compound, space group, system, theory, calculated Eg [eV], experimental value
aluminum antimonide (AlSb), -, -, MS2, 1.5, band gap = 1.6 eV (300 K)
BaMgC2O6(11-20) slab, "R-3m, no. 166", d_slab = 7.5 Å, DFT-PBEsol, 3.8, -
LiBH4S4, "Pc, no. 7", -, DFT-HSE06, 4.9, -
Zr2SnC MAX phase, "P63/mmc, no. 194", -, r²SCAN+rVV10, 0.0, -
strontium tin phosphide (Sr5Sn2P6), "Pbam, no. 55", start: r²SCAN, GW (G₀W₀@r²SCAN), 1.2, -
MoSeTe, "P3m1, no. 156", "two-dimensional crystal, 4 monolayers", PW91, 0.0, -
LaBiOTe2, "R-3m, no. 166", -, DFT-HSE06, 1.7, -
lithium scandium oxide (LiScO2), "I41/amd, no. 141", -, DFT-HSE06, 5.7, -
calcium lanthanum telluride (CaLa2Te4), "I-42d, no. 122", -, DFT-HSE06, 1.8, -
barium indium germanide (BaIn4Ge3), "P4/mmm, no. 123", -, DFT-PBE, 0.0, -
BiI3, Cmcm, -, DD-r²SCANH with spin-orbit coupling, 1.6, BiI3 (R-3): band gap = 1.67 eV
cubic SrF2, Fm-3m, -, GW (G₀W₀@PBE), 10.2, -
Cu3AlIn2O6, C2/m, -, revPBE+D3, 0.8, -
Ag2Cd5In4Se12, I-4, -, DFT-HSE06, 1.3, -
CdV2SBr4, "P-3m1, no. 164", -, r²SCAN+rVV10, 1.9, -
ordered In0.5Ga0.5P, "R-3m, no. 166", -, DFT-PBEsol, 0.0, "In0.5Ga0.5P (alloy): band gap = 1.99 eV (13 K, direct)"